Q: What does G₀W₀@r2SCAN give for trigonal InSn4Sb7 in P3m1 (start: r²SCAN)?
A: The quasiparticle weight Z at the Fermi level by G0W0 from r2SCAN is 0.75, the narrowing of the bands at the Fermi level by G0W0 from r2SCAN is -1 % and the occupied bandwidth by G0W0 from r2SCAN is 12.28 eV.